At the r2SCAN level, tetragonal Sc₈Al in I4/mmm shows a number of 3d electrons per scandium atom in filled states of 1.8, a Sc 3d-band center vs. EF (occupied states) of -0.89 eV, a number of 3p electrons per aluminum atom in filled states of 2.9 and an Al 3p-band center vs. EF (occupied states) of -1.78 eV.